Computed values

According to r2SCAN meta-GGA, CaPd2Al (space group P63/mmc) has a states at the Fermi level per eV per atom of its element (Ca 3d) of 0.28, a states at the Fermi level per eV per atom of its element (Pd 4d) of 0.14 and a states at the Fermi level per eV per atom of its element (Al 3p) of 0.54.
According to r2SCAN+rVV10, Ca2CoSi (space group Fmm2) has a states at the Fermi level per eV per atom of its element (Ca 3d) of 0.37, a states at the Fermi level per eV per atom of its element (Co 3d) of 1.08 and a states at the Fermi level per eV per atom of its element (Si 3p) of 0.57.
According to r2SCAN meta-GGA, Mg2Zr2Ag (space group I4/mmm) has a states at the Fermi level per eV per atom of its element (Zr 4d) of 1.03 and a states at the Fermi level per eV per atom of its element (Ag 4d) of 0.025.
According to r2SCAN meta-GGA, Fe3Pd12Zn (space group P4/mmm, No. 123) has a states at the Fermi level per eV per atom of its element (Fe 3d) of 0.36, a states at the Fermi level per eV per atom of its element (Pd 4d) of 0.61 and a states at the Fermi level per eV per atom of its element (Zn 3d) of 0.011.
At the r2SCAN meta-GGA level, LaFe2C2 (space group Fddd, No. 70) shows a states at the Fermi level per eV per atom of its element (La 5d) of 0.31, a states at the Fermi level per eV per atom of its element (La 4f) of 0.054, a states at the Fermi level per eV per atom of its element (Fe 3d) of 0.67 and a states at the Fermi level per eV per atom of its element (C 2p) of 0.11.
According to r2SCAN+rVV10, LaYBiTe (space group R3m, No. 160) has a states at the Fermi level per eV per atom of its element (La 5d) of 0.67, a states at the Fermi level per eV per atom of its element (La 4f) of 0.15, a states at the Fermi level per eV per atom of its element (Y 4d) of 0.62, a states at the Fermi level per eV per atom of its element (Bi 6s) of 0.003, a states at the Fermi level per eV per atom of its element (Bi 6p) of 0.091 and a states at the Fermi level per eV per atom of its element (Te 5s) of 0.005.
At the r2SCAN meta-GGA level, Lu3Rh9Sn3Si2 (space group P-62m, No. 189) shows a states at the Fermi level per eV per atom of its element (Lu 5d) of 0.13, a states at the Fermi level per eV per atom of its element (Lu 4f) of 0.001, a states at the Fermi level per eV per atom of its element (Rh 4d) of 0.17, a states at the Fermi level per eV per atom of its element (Sn 5s) of 0.043, a states at the Fermi level per eV per atom of its element (Sn 5p) of 0.12 and a states at the Fermi level per eV per atom of its element (Si 3p) of 0.092.
According to r2SCAN meta-GGA, CaNb4O6 (space group P4/mmm) has a states at the Fermi level per eV per atom of its element (Ca 3d) of 0.034, a states at the Fermi level per eV per atom of its element (Nb 4d) of 0.46 and a states at the Fermi level per eV per atom of its element (O 2p) of 0.044.
At the r2SCAN meta-GGA level, ScTaRu (space group Cmcm, No. 63) shows a states at the Fermi level per eV per atom of its element (Sc 3d) of 0.43, a states at the Fermi level per eV per atom of its element (Ta 5d) of 1.22 and a states at the Fermi level per eV per atom of its element (Ru 4d) of 0.45.
According to r2SCAN meta-GGA, RbRa4O5 (space group C2/m) has a states at the Fermi level per eV per atom of its element (Ra 6d) of 0.038 and a states at the Fermi level per eV per atom of its element (O 2p) of 0.64.
At the r2SCAN meta-GGA level, FeNi2 (space group C2/m) shows a states at the Fermi level per eV per atom of its element (Fe 3d) of 0.56 and a states at the Fermi level per eV per atom of its element (Ni 3d) of 0.51.
According to r2SCAN meta-GGA, Ni5PdPt6 (space group Immm, No. 71) has a states at the Fermi level per eV per atom of its element (Ni 3d) of 1.26, a states at the Fermi level per eV per atom of its element (Pd 4d) of 0.82 and a states at the Fermi level per eV per atom of its element (Pt 5d) of 0.57.
At the r2SCAN meta-GGA level, Ti3Se (space group I-4, No. 82) shows a states at the Fermi level per eV per atom of its element (Ti 3d) of 0.91 and a states at the Fermi level per eV per atom of its element (Se 4p) of 0.051.
According to r2SCAN meta-GGA, Co6AlGe (space group P4/mmm, No. 123) has a states at the Fermi level per eV per atom of its element (Co 3d) of 0.39, a states at the Fermi level per eV per atom of its element (Al 3p) of 0.22, a states at the Fermi level per eV per atom of its element (Ge 4s) of 0.050 and a states at the Fermi level per eV per atom of its element (Ge 4p) of 0.21.
At the r2SCAN meta-GGA level, NdB6 (space group Pm-3m, No. 221) shows a states at the Fermi level per eV per atom of its element (Nd 5d) of 0.35 and a states at the Fermi level per eV per atom of its element (B 2p) of 0.056.
At the r2SCAN+rVV10 level, Cu2SiTe4 (space group I-42m, No. 121) shows a states at the Fermi level per eV per atom of its element (Cu 3d) of 0.35, a states at the Fermi level per eV per atom of its element (Si 3p) of 0.067, a states at the Fermi level per eV per atom of its element (Te 5s) of 0.008 and a states at the Fermi level per eV per atom of its element (Te 5p) of 0.78.
According to r2SCAN meta-GGA, NbMn3B2 (space group P6/mmm, No. 191) has a states at the Fermi level per eV per atom of its element (Nb 4d) of 0.75, a states at the Fermi level per eV per atom of its element (Mn 3d) of 0.66 and a states at the Fermi level per eV per atom of its element (B 2p) of 0.11.
At the r2SCAN meta-GGA level, HfTi2NiPd3As4 (space group Pm, No. 6) shows a states at the Fermi level per eV per atom of its element (Hf 5d) of 0.14, a states at the Fermi level per eV per atom of its element (Ti 3d) of 0.37, a states at the Fermi level per eV per atom of its element (Ni 3d) of 0.17, a states at the Fermi level per eV per atom of its element (Pd 4d) of 0.066, a states at the Fermi level per eV per atom of its element (As 4s) of 0.004 and a states at the Fermi level per eV per atom of its element (As 4p) of 0.067.
According to r2SCAN meta-GGA, Y4Ag3In (space group R-3m, No. 166) has a states at the Fermi level per eV per atom of its element (Y 4d) of 0.94, a states at the Fermi level per eV per atom of its element (Ag 4d) of 0.068, a states at the Fermi level per eV per atom of its element (In 5s) of 0.021 and a states at the Fermi level per eV per atom of its element (In 5p) of 0.53.
According to r2SCAN meta-GGA, VW3Mo8 (space group Immm, No. 71) has a states at the Fermi level per eV per atom of its element (V 3d) of 0.66, a states at the Fermi level per eV per atom of its element (W 5d) of 0.36 and a states at the Fermi level per eV per atom of its element (Mo 4d) of 0.41.
At the r2SCAN meta-GGA level, Mg2Rh5B2Sb (space group P4/mbm, No. 127) shows a states at the Fermi level per eV per atom of its element (Rh 4d) of 0.51, a states at the Fermi level per eV per atom of its element (B 2p) of 0.16, a states at the Fermi level per eV per atom of its element (Sb 5s) of 0.097 and a states at the Fermi level per eV per atom of its element (Sb 5p) of 0.27.
At the r2SCAN meta-GGA level, Ca3Ni2Rh2As4 (space group P-3m1, No. 164) shows a states at the Fermi level per eV per atom of its element (Ca 3d) of 0.25, a states at the Fermi level per eV per atom of its element (Ni 3d) of 1.23, a states at the Fermi level per eV per atom of its element (Rh 4d) of 0.69, a states at the Fermi level per eV per atom of its element (As 4s) of 0.024 and a states at the Fermi level per eV per atom of its element (As 4p) of 0.50.
According to r2SCAN meta-GGA, La2AuIn3 (space group Pmm2, No. 25) has a states at the Fermi level per eV per atom of its element (La 5d) of 1.05, a states at the Fermi level per eV per atom of its element (La 4f) of 0.096, a states at the Fermi level per eV per atom of its element (Au 5d) of 0.083, a states at the Fermi level per eV per atom of its element (In 5s) of 0.023 and a states at the Fermi level per eV per atom of its element (In 5p) of 0.34.
At the r2SCAN meta-GGA level, Ti13Co8Al9 (space group R3m, No. 160) shows a states at the Fermi level per eV per atom of its element (Ti 3d) of 0.43, a states at the Fermi level per eV per atom of its element (Co 3d) of 0.29 and a states at the Fermi level per eV per atom of its element (Al 3p) of 0.086.